DFT results

orthorhombic lead monoxide (PbO) (Pnma, No. 62), 300 K / r2SCAN+rVV10 / median vg (heat carriers, highest-κ direction) 1.9 km s⁻¹ / median phonon scattering time for heat-carrying modes in the direction of best heat conduction 5.8 ps
film of B1 ThSe (100) on rhombohedral Cs2O (0001) / r2SCAN+rVV10 (remark: this method failed a lab check: work of separation) / interface separation energy 0.322 J m-2
HfRhBi (F-43m) / r2SCAN / Fröhlich coupling constant α for electrons 0.131 / binding energy of the electron polaron 3.4 meV / electron polaron mass 0.17 m_e / Fröhlich α (holes) 0.215 / binding energy E_pol of a hole polaron 5.6 meV / polaron-renormalised hole mass 0.47 m_e
orthorhombic SnZr3N (Cmcm, No. 63) / MACE-MPA-0 (machine-learned potential) / ΔEf -1.04 eV/atom